{"formula": "Zr4O", "sg": "Cmce", "xc": "DFT (r2SCAN)", "shear modulus [GPa]": 58, "Young's modulus [GPa]": 151}
{"formula": "NpNa₄O₅", "sg": "I4/m", "xc": "r2SCAN+rVV10", "shear modulus [GPa]": 44, "Young's modulus [GPa]": 106}